Computed values

At the DFT (r2SCAN) level, zinc telluride shows a C33 of 71.9 GPa.
At the DFT (PBEsol) level, ordered Sc0.625In0.375N in P4mm, #99 shows a C33 of 333.2 GPa, a C44 of 139.8 GPa and a Poisson's ratio (Hill) of 0.230.
According to DFT (PBEsol), Ti4C3Bi in P63/mmc, #194 has a C33 of 277.7 GPa, a C44 of 75.33 GPa and a Poisson's ratio (Hill) of 0.264.
According to DFT (PBEsol), Ta4GaInC2 in P-6m2, #187 has a C33 of 318.6 GPa, a C44 of 137.9 GPa, a Poisson's ratio (Hill) of 0.255, an isotropic aggregate VP of 5.202 km/s, a polycrystalline transverse sound velocity of 2.985 km/s and a ΘD (elastic) of 403.6 K.
At the r2SCAN+D4 level, cadmium orthosilicate in Fddd, #70 shows a C33 of 295 GPa, a C44 of 23.9 GPa and a C66 of 43.1 GPa.
At the DFT (PBEsol) level, RbSnSb in P3m1, #156 shows a C33 of 29.36 GPa, a C44 of 13.66 GPa, a Poisson's ratio (Hill) of 0.271, an isotropic aggregate VP of 2.877 km/s, a polycrystalline transverse sound velocity of 1.612 km/s and a ΘD (elastic) of 159.4 K.
At the DFT (r2SCAN) level, SrMnTeO6 in P312, #149 shows a C33 of 126.2 GPa, a C44 of 44.93 GPa, a largest local magnetic moment (spin contribution) of 2.636 μB, a Poisson's ratio (Hill) of 0.290, an isotropic aggregate VP of 6.011 km/s and a polycrystalline transverse sound velocity of 3.269 km/s.
According to hybrid DFT (HSE06), Hf3N in P6322, #182 has a C33 of 323.9 GPa, a C44 of 89.13 GPa, a Poisson's ratio (Hill) of 0.267, an isotropic aggregate VP of 4.671 km/s, a polycrystalline transverse sound velocity of 2.632 km/s and a ΘD (elastic) of 335.9 K.
At the DFT (r2SCAN) level, BaMgBiF in P4/nmm, #129 shows a C33 of 47.32 GPa, a C44 of 28.73 GPa, a Poisson's ratio (Hill) of 0.248, an isotropic aggregate VP of 3.464 km/s, a polycrystalline transverse sound velocity of 2.006 km/s and a ΘD (elastic) of 221.5 K.
According to BLYP, chalcopyrite cadmium germanium diarsenide has a C33 of 62.0 GPa, a C44 of 33.5 GPa and a C66 of 31.5 GPa. In the lab, CdGeAs2 (I-42d) shows a C33 of 83.4 GPa (tetragonal, single crystal, 298 K), a C44 of 43.2 GPa (single crystal) and a C66 of 40.8 GPa (chalcopyrite, single crystal, 290 K, ultrasonic wave velocity).
According to DFT (PBEsol), LuOsSi3 in I4mm has a C33 of 243.4 GPa, a C44 of 53.96 GPa, a Poisson's ratio (Hill) of 0.342, an isotropic aggregate VP of 4.781 km/s, a polycrystalline transverse sound velocity of 2.341 km/s and a ΘD (elastic) of 307.0 K.
According to DFT (PBEsol), Ca3MgAg2 in P4/mmm has a C33 of 38.87 GPa, a C44 of 19.56 GPa, a Drude plasma energy ħω_p averaged over directions of 5.360 eV, a ħω_p,ab of 5.465 eV, a Drude plasma frequency for light polarized along c of 5.144 eV and a ⟨ρλ⟩ (orientational average) of 11.45 10⁻¹⁶ Ω m².
According to DFT (PBEsol), CsBe4Sb3 in P4/mmm has a C33 of 53.10 GPa, a C44 of 23.39 GPa, a Poisson's ratio (Hill) of 0.271, an isotropic aggregate VP of 3.611 km/s, a polycrystalline transverse sound velocity of 2.023 km/s and a ΘD (elastic) of 236.9 K.
According to DFT (r2SCAN), InGa3P2As2 in P-4m2, #115 has a C33 of 120.3 GPa, a C44 of 55.26 GPa, a Poisson's ratio (Hill) of 0.250, an estimated Vickers hardness (empirical correlation) of 6.755 GPa, an isotropic aggregate VP of 5.243 km/s and a polycrystalline transverse sound velocity of 3.026 km/s.
At the RPBE level, BeTe in F-43m shows a C33 of 91.8 GPa, a C44 of 47.5 GPa and a C66 of 47.5 GPa.
At the PBE+U level, layered lithium cobalt dioxide in R-3m, #166 shows a C33 of 222 GPa, a C44 of 54.0 GPa and a C66 of 130 GPa.
According to PBE+D3, magnetite (triiron tetraoxide) in Fd-3m, #227 (remark: D3 may have made this false) has a C33 of 238 GPa, a C44 of 59.9 GPa and a C66 of 59.9 GPa. In experiments on it, the C44 is 97 GPa (magnetite, single crystal).
According to DFT (PBEsol), Y3GeTe2 in P-3m1, #164 has a C33 of 94.23 GPa, a C44 of 55.66 GPa, a Poisson's ratio (Hill) of 0.254, an isotropic aggregate VP of 4.404 km/s, a polycrystalline transverse sound velocity of 2.529 km/s and a ΘD (elastic) of 278.5 K.
According to DFT (PBEsol), ZrCuAl in P-62m, #189 has a C33 of 189.4 GPa, a C44 of 106.9 GPa, a Poisson's ratio (Hill) of 0.266, an isotropic aggregate VP of 6.108 km/s, a polycrystalline transverse sound velocity of 3.450 km/s and a ΘD (elastic) of 451.6 K.
According to r2SCAN+D4, cubic cadmium difluoride has a C33 of 194 GPa, a C44 of 24.6 GPa and a C66 of 24.6 GPa. When CdF2 (Fm-3m) is measured, the C44 is 21.8 GPa (cubic).